With r2SCAN meta-GGA, we obtain for CsHgNO3Cl2 (P63/mmc) a shear modulus of 6.3 GPa, a Young's modulus of 16.6 GPa, a Poisson ratio of 0.32, a density of 4.42 g/cm³, a hydrostatic bulk modulus of 13.4 GPa and a universal anisotropy index of 0.84.